Europium-151 Mössbauer spectra of KEuPdO$_{3}$ (No. 12) was studied in r2SCAN meta-GGA, where its Eu IS vs. EuF$_{3}$ equals -0.4 mm/s.